First-principles data

| Compound | Symmetry | Method | Volume [Å³ per atom] |
|---|---|---|---|
| SrPd2S3 | P4_12_12, #92 | DFT (r2SCAN) | 23 |